Simulation summary

PET-OMAD-S (machine-learned potential) run on chalcopyrite copper indium diselenide finished: unit cell volume = 385.4 Å³, number of atoms in the cell = 16
DFT-LDA run on Pb2SBr2 (R-3m, No. 166) finished: unit cell volume (hexagonal axes, Z = 3) = 440.8 Å³
rev-vdW-DF2 run on ZrHf3S4Te4 (Pm, No. 6) finished: unit cell volume (12 atoms) = 314.7 Å³
r2SCAN meta-GGA run on WTaGeC (P63mc, No. 186) finished: unit cell volume = 109.4 Å³, number of formula units Z = 2
HSE06 hybrid DFT run on strontium rhodium germanide SrRhGe3 (I4mm, No. 107) finished: unit cell volume (Z = 2) = 200.1 Å³
MACE-MPA-0 (machine-learned potential) run on SnPbO2Se (I4mm, No. 107) finished: unit cell volume (Z = 2) = 180.2 Å³
r2SCAN+rVV10 run on lithium indium bromide Li3InBr6 (C2/c, No. 15) finished: unit cell volume = 982.4 Å³, number of formula units Z = 4, volume per atom = 24.56 Å³
r2SCAN meta-GGA run on intermetallic AuAg4 (I4/mmm, No. 139) finished: unit cell volume = 173.1 Å³, number of formula units Z = 2, volume per atom = 17.31 Å³
r2SCAN meta-GGA run on Ag2Pt6LuNaB2 (R3m, No. 160) finished: unit cell volume (hexagonal axes, Z = 3) = 578.9 Å³
HSE06 hybrid DFT run on Hg3SSe2 (P3m1, No. 156) finished: unit cell volume = 170.3 Å³, number of formula units Z = 1, volume per atom = 28.39 Å³
MEAM (force field) run on Pt2Al3 (P-3m1) finished: unit cell volume = 81.16 Å³, number of atoms in the cell = 5
PET-OMAD-S+D3(BJ) (machine-learned potential) run on In2SeS (R3m) finished: unit cell volume (hexagonal axes) = 311.2 Å³, number of formula units Z = 3
PET-OMat-S (machine-learned potential) run on Ga4Sb3Bi (Cm) finished: unit cell volume (32 atoms) = 990.4 Å³
PBE+rVV10L run on HfZr2N3 (P-3m1) finished: unit cell volume (6 atoms) = 71.43 Å³, volume per atom = 11.90 Å³
SCAN run on rock-salt tantalum monocarbide (Fm-3m, No. 225) finished: unit cell volume (8 atoms) = 87.86 Å³
optB86b-vdW run on thorium arsenide Th3As4 (R-3m, No. 166) finished: unit cell volume (hexagonal axes, 21 atoms) = 565.4 Å³